Simulation summary

compound, symmetry, case, method, remark, formation energy of a close antisite pair [eV]
CaIrO4, P21, "Ca and Ir on each other's sites, charge: 0", r2SCAN, -, 3.56
MgS2O7 (magnesium pyrosulfate), P-1, "O and S on each other's sites, charge: 0", r2SCAN, "ends as another defect, in which an exchanged atom lies far from the site that it was given", 9.00